Computed values

1. tetragonal Mg4RhAg3 [P4/mmm]: DFT (LDA) cell volume 129.3 Å³, number of atoms in the cell 8
2. orthorhombic LaPd [Cmcm]: DFT-r2SCAN cell volume 204.8 Å³, number of formula units Z 4, volume per atom 25.60 Å³
3. SiO2 [P6222]: PBEsol+D3 cell volume 123.7 Å³, number of formula units Z 3
4. tetragonal HfSnSi2O8 [I-4m2]: DFT-r2SCAN cell volume V (Z = 2) 256.7 Å³
5. cubic Co2AlSi [Fm-3m]: DFT-r2SCAN conventional cell volume 172.8 Å³, number of formula units Z 4
6. zinc-blende FeN [F-43m]: DFT-PBE (remark: doubtful) unit cell volume (Z = 4) 75.88 Å³, volume per atom 9.486 Å³
7. monoclinic Pb2Cd2SnSe5 [C2/m]: MACE-MPA-0 (machine-learned potential) volume of the unit cell (20 atoms) 538.2 Å³, volume per atom 26.91 Å³
8. orthorhombic HfPd [Pmma]: DFT-PBEsol unit cell volume (Z = 2) 70.12 Å³
9. CsRb2IrO4 [I-4m2]: DFT-r2SCAN volume of the conventional unit cell 336.4 Å³, number of atoms in the cell 16
10. Ba2MgAu3 [Pmmn]: DFT-r2SCAN volume of the unit cell 348.0 Å³, number of atoms in the cell 12, volume per atom 29.00 Å³
11. Li2FeAlO4 [Pmn21]: DFT-PBEsol unit cell volume (Z = 2) 167.6 Å³
12. tetragonal ordered TaVW0.5Mo0.5 [P4mm]: DFT-PBEsol unit cell volume (6 atoms) 91.83 Å³
13. tetragonal La2Cu4As3 [I-4m2]: PET-OMat-S (machine-learned potential) unit cell volume 352.7 Å³, number of atoms in the cell 18
14. Y3Se2 [R-3m]: PET-OMAD-S (machine-learned potential) cell volume V (hexagonal axes) 382.7 Å³, number of formula units Z 3, volume per atom 25.51 Å³
15. tetragonal ordered Sn0.25Si0.75 [P-4m2]: GFN1-xTB (tight binding) cell volume V 96.37 Å³, number of atoms in the cell 4, volume per atom 24.09 Å³
16. monoclinic PdAg3Co2Sn2 [Pm]: DFT-PBE unit cell volume (Z = 1) 134.8 Å³
17. hexagonal Au3Al [P-6m2]: DFT-PBEsol volume of the conventional unit cell 66.80 Å³, number of formula units Z 1
18. Ti6Ge5 [Ibam]: DFT (LDA) cell volume V 662.6 Å³, number of atoms in the cell 44
19. W2SeTe3 [P3m1]: rev-vdW-DF2 volume of the unit cell (6 atoms) 145.9 Å³
20. TaMoSe4 [Pm]: r²SCAN+rVV10 unit cell volume 127.5 Å³, number of atoms in the cell 6
21. monoclinic Pt8GeSi2 [C2/m]: DFT-r2SCAN conventional cell volume 356.4 Å³, number of formula units Z 2
22. Pt3Se4Te2 [P3m1]: vdW-DF-cx unit cell volume (Z = 1) 198.9 Å³
23. orthorhombic CoRuPt2Ni6Al6 [Imm2]: SOGGA volume of the conventional unit cell (Z = 2) 386.5 Å³
24. tetragonal WCo4 [I4/m]: PET-OMat-S (machine-learned potential) unit cell volume (Z = 2) 115.5 Å³, volume per atom 11.55 Å³
25. tetragonal AgAlGeS4 [I-4]: DFT-r2SCAN unit-cell volume (Z = 2) 316.9 Å³
26. tetragonal MgGeTeO6 [P42nm]: r²SCAN+rVV10 volume of the unit cell 183.8 Å³, number of atoms in the cell 18, volume per atom 10.21 Å³
27. ThMnC2 [Amm2]: DFT-r2SCAN unit-cell volume 112.0 Å³, number of atoms in the cell 8
28. La2ScAlO6 [I4/m]: DFT-r2SCAN conventional cell volume 240.6 Å³, number of formula units Z 2
29. hexagonal Ni3Sn [P63/mmc]: DFT-PBEsol volume of the conventional unit cell 99.37 Å³, number of atoms in the cell 8, volume per atom 12.42 Å³
30. orthorhombic antimony(III) oxide fluoride [Pbcm]: r²SCAN+D4 unit cell volume (12 atoms) 203.3 Å³
31. trigonal B3N2As [P3m1]: BEEF-vdW conventional cell volume (6 atoms) 50.74 Å³
32. monoclinic CaVF5 [C2/c]: r²SCAN+U conventional cell volume (28 atoms) 406.3 Å³